Computed values

Calculations on δ-Ni3Sb with r2SCAN, quasi-harmonic to first order, at constant pressure, with the electrons' part, if any yield a r2SCAN-calculated heat capacity Cp at room temperature of 99.6 J/(mol K).
Calculations on BeGa2O4 in R-3 with r2SCAN, quasi-harmonic to first order, at constant pressure, with the electrons' part, if any yield a r2SCAN-calculated heat capacity Cp at room temperature of 117.6 J/(mol K).
Calculations on half-Heusler TiNiSb with r2SCAN, quasi-harmonic to first order, at constant pressure, with the electrons' part, if any yield a r2SCAN-calculated heat capacity Cp at room temperature of 73.5 J/(mol K).
With r2SCAN, quasi-harmonic to first order, at constant pressure, with the electrons' part, if any, we obtain for KNa4Ca4(AsO4)4F in P1 a r2SCAN-calculated heat capacity Cp at room temperature of 600 J/(mol K).
Calculations on yttrium tetraboride (YB4) in P4/mbm with r2SCAN, quasi-harmonic to first order, at constant pressure, with the electrons' part, if any yield a r2SCAN-calculated heat capacity Cp at room temperature of 73.0 J/(mol K).
With r2SCAN, quasi-harmonic to first order, at constant pressure, with the electrons' part, if any, we obtain for AlTi3N2 in P63/mmc a r2SCAN-calculated heat capacity Cp at room temperature of 118.8 J/(mol K).
Calculations on Mn6Sn2CN in P4/mmm with r2SCAN, quasi-harmonic to first order, at constant pressure, with the electrons' part, if any yield a r2SCAN-calculated heat capacity Cp at room temperature of 227 J/(mol K).
With r2SCAN, quasi-harmonic to first order, at constant pressure, with the electrons' part, if any, we obtain for CaNdAl3O7 in Cmm2 a r2SCAN-calculated heat capacity Cp at room temperature of 214 J/(mol K).
Calculations on LiCu3 in Pm-3m with r2SCAN, quasi-harmonic to first order, at constant pressure, with the electrons' part, if any yield a r2SCAN-calculated heat capacity Cp at room temperature of 92.8 J/(mol K).
With r2SCAN, quasi-harmonic to first order, at constant pressure, with the electrons' part, if any, we obtain for SrCaZr2O6 in Pmc21 a r2SCAN-calculated heat capacity Cp at room temperature of 206 J/(mol K).
With r2SCAN+rVV10, quasi-harmonic to first order, at constant pressure, with the electrons' part, if any, we obtain for anti-Th3P4-type Pr4Bi3 a r2SCAN-calculated heat capacity Cp at room temperature of 179.2 J/(mol K).
Calculations on WBeB in P63/mmc with r2SCAN, quasi-harmonic to first order, at constant pressure, with the electrons' part, if any yield a r2SCAN-calculated heat capacity Cp at room temperature of 50.1 J/(mol K).
Calculations on ZrNbC2 in R-3m with r2SCAN, quasi-harmonic to first order, at constant pressure, with the electrons' part, if any yield a r2SCAN-calculated heat capacity Cp at room temperature of 76.8 J/(mol K).
Calculations on Co2VSb in Fm-3m with r2SCAN, quasi-harmonic to first order, at constant pressure, with the electrons' part, if any yield a r2SCAN-calculated heat capacity Cp at room temperature of 96.0 J/(mol K).
With r2SCAN, quasi-harmonic to first order, at constant pressure, with the electrons' part, if any, we obtain for LiHf2N3 in Immm a r2SCAN-calculated heat capacity Cp at room temperature of 117.0 J/(mol K).
Calculations on boron oxide-II (B2O3) with r2SCAN, quasi-harmonic to first order, at constant pressure, with the electrons' part, if any yield a r2SCAN-calculated heat capacity Cp at room temperature of 56.5 J/(mol K). In the lab, B2O3 (phase not stated) shows a heat capacity of 15.04 cal/(mol K) (298 K, crystalline).